La6MgZn3 (space group P21/m) was studied in DFT (r2SCAN), where its electron occupation of the 5d subshell per lanthanum atom equals 2.6, its centroid of the occupied La 5d PDOS (EF = 0) equals -1.22 eV, its electron occupation of the 4f subshell per lanthanum atom equals 0.1, its centroid of the occupied La 4f PDOS (EF = 0) equals -0.74 eV, its electron occupation of the 3d subshell per zinc atom equals 9.9 and its centroid of the occupied Zn 3d PDOS (EF = 0) equals -7.04 eV.